First-principles data

We ran r²SCAN on tetragonal lithium ytterbium plutonium fluoride Li2YbPuF8 [I-4] and found that its magnetization is 0.31 T and its spin polarization ratio at the Fermi level is 100 %.
When Pd6PtAg2 [C2/m] is calculated with r²SCAN, the magnetization is 0.15 T and the spin polarization ratio at the Fermi level is -42 %.
We ran r²SCAN on orthorhombic Sc-Hf compound Sc4Hf [Cmmm] and found that its magnetization is 0.027 T and its spin polarization ratio at the Fermi level is 3 %.
We ran r2SCAN+U on monoclinic MnPtSbO6 [Pc] and found that its magnetization is 0.47 T.
We ran r²SCAN on cubic hafnium aluminum nitride Hf3Al2N [P4132] and found that its magnetization is 0.054 T and its spin polarization ratio at the Fermi level is -42 %.
When tetragonal EuFeOSe [P4/nmm] is calculated with r²SCAN, the magnetization is 0.49 T and the spin polarization ratio at the Fermi level is 100 %.
When MnTeI [Pmmn] is calculated with r2SCAN+rVV10, the magnetization is 0.52 T and the spin polarization ratio at the Fermi level is 100 %.
We ran r²SCAN on monoclinic La-Co-Ag-Ga compound La2CoAgGa [P21/m] and found that its magnetization is 0.076 T and its spin polarization ratio at the Fermi level is 2 %.